DFT results

We ran HSE06 hybrid DFT on C12H12CuN2O6S (C2/c, monoclinic) and found that its calculated least direct gap is 3.72 eV. We ran r2SCAN+U on CuGa2O10Se3 (Pmna, orthorhombic) and found that its calculated least direct gap is 1.99 eV. We ran r2SCAN+rVV10 on Cl6ErIn2Li (P2_1/c, monoclinic) (remark: 4f levels left out) and found that its calculated least direct gap is 3.77 eV.